Simulation summary

Within r2SCAN+rVV10, Na<sub>8</sub>UO<sub>6</sub> in R-3 (absolute temperature 300 K) is found to have a phonon thermal conductivity along the a axis of 5.3 W m-1 K-1, a lattice thermal conductivity along [010] of 5.3 W m-1 K-1 and a κ<sub>L</sub> along c of 2.0 W m-1 K-1.

InNbO<sub>3</sub> in P-1 was studied in DFT-r2SCAN, where its atomic volume equals 14.3 Å³/atom.

In the lab, Li2BeF4 (R-3) shows a formation enthalpy of -2273.6 kJ/mol, or -3.3663 eV/atom (phenacite type, 298.15 K, derived from calorimetric enthalpies of mixing). phenakite-type Li<sub>2</sub>BeF<sub>4</sub> was studied in r2SCAN0, where its formation energy from the elements equals -3.42 eV/atom.

Mg<sub>2</sub>RhAl in P4mm was studied in DFT-r2SCAN, where its maximum ρλ over the transport axes equals 17.4 ×10⁻¹⁶ Ω m².

Within r2SCAN+U, Mg<sub>5</sub>VO<sub>6</sub> in C2/m is found to have an incompressibility of 170 GPa.

Within DFT-r2SCAN, YCoIn<sub>4</sub> in Cmcm is found to have a DOS(E<sub>F</sub>) of 0.36 per eV per atom.

Within r2SCAN+rVV10, Ba<sub>2</sub>HoInS<sub>5</sub> in Cmc2<sub>1</sub> is found to have a conduction-band effective mass of 0.35 mₑ.

YAlO<sub>3</sub> in Pnma (uniaxially strained by +1.2% along [100]) was studied in DFT-HSE06, where its computed lowest direct bandgap equals 7.374 eV.

non-crystalline 65.8SnO<sub>2</sub>-20.8In<sub>2</sub>O<sub>3</sub>-13.4Al<sub>2</sub>O<sub>3</sub> (mol%) was studied in r2SCAN+rVV10 (remark: a learned potential made the glass; this method failed its lab check; its conductivities tend to be low), where its κ<sub>AF</sub>(300 K) equals 0.787 W m-1 K-1 and its thermal diffusivity α at 300 K equals 0.320 mm²/s.

Within Boltzmann equation in r2SCAN, RbMoSbO6 in P41 (temperature: 300) is found to have a directionally averaged lattice contribution to the thermal conductivity at 300 K (DFT, r2SCAN) of 1.44 W m-1 K-1, a κ<sub>lat</sub> along the lowest-conductivity axis (T = 300 K, BTE, r²SCAN) of 1.36 W m-1 K-1, a ratio of κ<sub>L</sub> in the most conductive direction to that in the least conductive at 300 K (Boltzmann transport, r²SCAN) of 1.18, a mean relative phonon linewidth at 300 K (r2SCAN) of 3.3 % and a wave-like tunneling fraction of the lattice thermal conductivity at 300 K from the Boltzmann transport equation with r2SCAN of 40.00 %.

non-crystalline Si<sub>67</sub>N<sub>23</sub>H<sub>10</sub> (density 2.348 g/cm³) was studied in r2SCAN+rVV10 (remark: a learned potential made the glass; this method failed its lab check; its conductivities tend to be low), where its κ<sub>AF</sub>(300 K) equals 0.731 W m-1 K-1 and its thermal diffusivity α at 300 K equals 0.415 mm²/s.

Within DFT-PBEsol, Nb7Rh6 in R-3m is found to have an atomic volume of 15.8 Å³/atom.

Within DFT-r2SCAN, Zr<sub>5</sub>MnRu<sub>4</sub> in P4/mmm is found to have a plasma frequency ω<sub>p</sub> of 3.75 eV, a v<sub>F</sub>,rms of 4.46 ×10⁵ m/s, a ρ<sub>0λ</sub> product of 16.8 ×10⁻¹⁶ Ω m², a lowest Drude plasma frequency of 3.44 eV, a maximum plasma frequency of 3.90 eV and a ρλ product along the best axis of 15.2 ×10⁻¹⁶ Ω m².

Within DFT-r2SCAN, Cs<sub>2</sub>AlTe<sub>3</sub>O<sub>12</sub> in R-3m is found to have a Curie temperature of 68 K, a magnetic transition temperature (MFA) of 104 K, an asymptotic Curie temperature of 104 K and a bandwidth of the spin-wave dispersion of 463 meV.

Within r2SCAN+rVV10, a Pnma SrRuO<sub>3</sub>(010)/Amm2 BaTiO<sub>3</sub>(100) stack (remark: this method failed a lab check: work of separation) is found to have a W<sub>sep</sub> of 2.91 J/m2.

Within DFT-HSE06, N-site C (CN) in non-crystalline Al<sub>50</sub>N<sub>50</sub> (mean value for the sites sampled) (remark: this method missed its lab check in oxides; a learned potential made the glass) is found to have a vertical charge transition level above the VBM, charge +2 to +1 of 1.77 eV, an E<sub>CBM</sub> − ε<sub>vert</sub>(+2→+1) of 1.76 eV, a vertical charge transition level above the VBM, charge 0 to -1 of 2.44 eV, an E<sub>CBM</sub> − ε<sub>vert</sub>(0→-1) of 1.07 eV, a vertical charge transition level above the VBM, charge -1 to 0 of 0.57 eV and an E<sub>CBM</sub> − ε<sub>vert</sub>(-1→0) of 2.97 eV.

Experiment gives SnSe2 (trigonal, P-3m1) a density of 6.01 g/cm³. 4H-SnSe<sub>2</sub> was studied in r2SCAN+rVV10, where its shear modulus equals 20.4 GPa, its Young's modulus E equals 50.5 GPa, its Poisson's ratio (μ) equals 0.24, its D<sub>calc</sub> equals 5.82 g/cc, its bulk modulus equals 24.8 GPa and its universal anisotropy index (5G_V/G<sub>R</sub> + K<sub>V</sub>/K<sub>R</sub> − 6) equals 3.7.

Within DFT-r2SCAN, the 2p core orbital of manganese in MAB phase Mn<sub>2</sub>AlB<sub>2</sub> in Cmmm (reference: ferromagnetic MnP, in space group 62) is found to have a binding energy E<sub>B</sub> (E<sub>F</sub> = 0) of 638.46 eV, a XPS chemical shift of -0.24 eV, an initial-state shift of -0.48 eV and a final-state relaxation component of ΔBE of 0.24 eV.

Within DFT-r2SCAN, RuSbAs in Pmn2<sub>1</sub> (remark: without LO-TO splitting) is found to have a highest phonon wavenumber at q = 0 (without LO–TO splitting) of 280 cm^-1.

LaPt<sub>4</sub>Zn in P-6m2 was studied in DFT-r2SCAN, where its elastic constant C<sub>11</sub> equals 255 GPa, its elastic constant C<sub>12</sub> equals 130 GPa, its elastic constant C<sub>13</sub> equals 117 GPa, its elastic constant C<sub>33</sub> equals 320 GPa and its elastic constant C<sub>44</sub> equals 31.3 GPa.

Cr<sub>2</sub>Co<sub>3</sub>H<sub>6</sub> in C2/m was studied in DFT-r2SCAN, where its shear modulus equals 73 GPa and its Young's modulus E equals 178 GPa.

Within DFT-r2SCAN, MgZrCoRh in P4mm is found to have an imaginary part of the interband dielectric function at 0.5 eV of 59, an imaginary part of the interband dielectric function at 0.75 eV of 47, an imaginary part of the interband dielectric function at 1 eV of 48, an imaginary part of the interband dielectric function at 1.25 eV of 31, an imaginary part of the interband dielectric function at 1.5 eV of 24 and an imaginary part of the interband dielectric function at 2 eV of 17.

Within DFT-r2SCAN, Ba<sub>3</sub>CaCuSi<sub>6</sub>O<sub>17</sub> in Ama2 is found to have an atomic volume of 14.7 Å³/atom.

Within DFT-PBEsol, HgNi in Pm-3m (-2.25% biaxial strain parallel to (001), zero out-of-plane strain) is found to have a min. optical phonon freq. at Γ (imag. as negative) of 204.9 cm^-1.

Within DFT-HSE06, Tl<sub>2</sub>BaSnTe<sub>4</sub> in Pnma is found to have a computed minimum direct band gap of 1.29 eV and a computed SOC-corrected band gap of 1.21 eV.

CaInBr<sub>3</sub> in Cmcm was studied in r2SCAN+rVV10, where its formation energy from the elements equals -1.68 eV/atom.

Measurements on unstrained LaNiO3 (phase not stated) find a band gap of 0 eV (metallic, no gap). Within DFT-r2SCAN, LaNiO<sub>3</sub> in Imma (-3% (001) biaxial strain) is found to have a computed electronic band gap of 0.00 eV.

SrTi<sub>2</sub>Ta<sub>4</sub>N<sub>10</sub> in Cm was studied in DFT-r2SCAN, where its total magnetic moment per atom equals 0.00 μ_B/atom.

Within DFT-r2SCAN, half-Heusler ZrIrSb is found to have a shear modulus of 77 GPa and a Young's modulus E of 199 GPa.

Within r2SCAN+rVV10, C<sub>14</sub>H<sub>8</sub>N<sub>2</sub>O<sub>6</sub>U in P-1 is found to have a conduction-band effective mass of 22.00 mₑ.

Ru3Rh in P63/mmc was studied in DFT-r2SCAN, where its L* value equals 88, its a* equals -2, its CIE 1976 b* coordinate equals -1 and its colour coordinate C* (CIELAB) equals 2.

Within DFT-r2SCAN, La<sub>2</sub>Pd<sub>3</sub>AlGe<sub>4</sub> in P-4m2 is found to have an atomic volume of 19.6 Å³/atom.